Simulation summary

1. ScPt2Si (Cmcm): r²SCAN average Bader volume per Sc atom 10.2 Å3, average Bader volume per Pt atom 21.4 Å3, average Bader volume per Si atom 10.5 Å3
2. orthorhombic MnCeNa$_{2}$S$_{4}$ (Imma, orthorhombic): r²SCAN spacing between the uppermost valence band and the next one of like spin 0.00 eV
3. orthorhombic VTeF (Cmmm, orthorhombic): r²SCAN+rVV10 maximum local moment m$_{max}$ 2.18 Bohr magnetons, saturation magnetization 0.00 T, magnitude of the spin polarization at the Fermi level 0.00 %, energy of the lowest non-ferromagnetic order relative to the ferromagnetic state -55 meV per magnetic atom
4. trigonal rubidium hexafluorozirconate (Rb$_{2}$ZrF$_{6}$) (P$\bar{3}$m1, trigonal), (0001) slab, top layer Rb, then 3 F: r²SCAN direction-averaged surface stress (tensile positive) 0.0 N/m
5. Sr2FeO3F (P4/nmm): r²SCAN+U slope of E$_{g}$ versus pressure -6.1 meV/GPa, theoretical band gap volume deformation potential 0.66 eV, theoretical direct-gap volume deformation potential a$_{V}$ 0.32 eV, normalized volume derivative of the magnetic moment, (V/M)(dM/dV) 0.13, K 109 GPa
6. KOsF8 (P4/nmm): r²SCAN K 3p PDOS per atom integrated over occupied states 6.0, centroid of the occupied K 3p PDOS (E$_{VBM}$ = 0) -10.03 eV, Os 5d PDOS per atom integrated over occupied states 4.4, centroid of the occupied Os 5d PDOS (E$_{VBM}$ = 0) -6.26 eV, F 2p PDOS per atom integrated over occupied states 5.4, centroid of the occupied F 2p PDOS (E$_{VBM}$ = 0) -2.89 eV
7. monoclinic C$_{14}$H$_{12}$N$_{2}$O$_{2}$ (Pc, monoclinic): r²SCAN+rVV10 Pugh's ductility index (B/G) 2.81, longitudinal wave velocity 3.47 km s⁻¹, shear-wave speed c$_{s}$ 1.70 km s⁻¹, average sound velocity 1.91 km s⁻¹, T$_{D}$ 270 K, lower limit of lattice thermal conductivity 0.86 W/m-K
8. Gd4Co3Ga16 (P4/mmm), (111) surface: r²SCAN surface energy 1.30 J m-2
9. hexagonal Zn$_{2}$CuSr$_{2}$P$_{3}$ (P6$_{3}$/mmc, hexagonal), temp. 300 K: r²SCAN cutoff frequency for 50% of the phonon heat transport 69 1/cm, cutoff frequency for 90% of the phonon heat transport 113 1/cm
10. orthorhombic Ga$_{5}$Ag$_{2}$Ba (Immm, orthorhombic): r²SCAN ε$_{1}$ at 633 nm -11, ε$_{2}$ at 633 nm 24
11. K2FeP2S6 (P21/c): r²SCAN first-neighbor distance r(P–S) 2.02 angstrom, first-neighbor distance r(Fe–S) 2.55 angstrom, first-neighbor distance r(K–S) 3.24 angstrom
12. orthorhombic SnRhBa (Pnma, orthorhombic), (010) slab: r²SCAN workfunction 2.65 eV